| crystal | symmetry | method | length of lattice vector a [Å] | lattice parameter c [Å] | mass per unit volume [g cm⁻³] | mean NN distance [Å] | shortest Ni–neighbor distance in the first coordination shell [Å] | longest Ni bond length in the first coordination shell [Å] |
|---|---|---|---|---|---|---|---|---|
| Ga5NiLu | No. 123 | r2SCAN | 4.187 | 6.618 | 8.334 | 2.588 | 2.462 | 2.462 |